According to r²SCAN, the Cu_Ni + Ni_Cu antisite pair in Ni-Cu-Zn compound NiCu2Zn [P4/mmm, #123] (charge: 0) has a formation energy of a close antisite pair of 0.17 eV.